DFT results

Q: What does N12 give for AgCuIn2Te4 in I-42m?
A: The E_form is -0.22 eV atom⁻¹.

Task: estimate the r²SCAN result for V5Rh4Pd in P4/mmm.
Answer: E_form -0.37 eV atom⁻¹

Task: estimate the r²SCAN result for KSeO2Cl in P21/m.
Answer: E_form -1.29 eV atom⁻¹

Task: estimate the r²SCAN result for Bi3O4Cl in C2/c.
Answer: E_form -1.34 eV atom⁻¹